* (0001) Bi6SnTe10 surface (R-3m), Te-terminated, with Bi, Te, Bi, Te, Te, Bi, Te and Sn beneath: r²SCAN+rVV10 E_cleav 19.8 meV/Å^2, mean in-plane tensile surface stress 0.2 N/m
* Y4C3 (I-43d): DFT-r2SCAN electron Fröhlich coupling constant 0.665, electron polaron stabilization energy 28 meV, m*_pol (electron) 0.34 m0, Fröhlich α (holes) 0.604, h⁺ polaron binding energy 25 meV, m_pol (holes) 0.29 m0